DFT results

orthorhombic ZnSiN2 [Pna2_1, orthorhombic] by r²SCAN -> static dielectric constant κ 9.3
Al6AsP5 [Cm] by GGA-PBEsol -> static dielectric constant κ 10.7